Task: estimate the r²SCAN result for Zn2WMoN4 [P-6m2] (remark: signs depend on the cell's orientation).
Answer: ions' part of the Pockels coefficient (r22) -0.02 pm/V

Task: estimate the r²SCAN result for Be2SnGeP4 [I-4] (remark: signs depend on the cell's orientation).
Answer: ions' part of the Pockels coefficient (r63) 0.07 pm/V, ions' part of the Pockels coefficient (r41) 0.40 pm/V, ions' part of the Pockels coefficient (r51) -0.01 pm/V and ions' part of the Pockels coefficient (r13) -0.09 pm/V

Task: estimate the r²SCAN result for Na5Sm4Si4O16F [I-4] (remark: signs depend on the cell's orientation).
Answer: ions' part of the Pockels coefficient (r63) 0.28 pm/V, ions' part of the Pockels coefficient (r41) 0.22 pm/V, ions' part of the Pockels coefficient (r51) -0.06 pm/V and ions' part of the Pockels coefficient (r13) -0.13 pm/V

Q: What does r²SCAN give for KMgP3O9 [P-6c2] (remark: signs depend on the cell's orientation)?
A: The ions' part of the Pockels coefficient (r22) is 0.02 pm/V.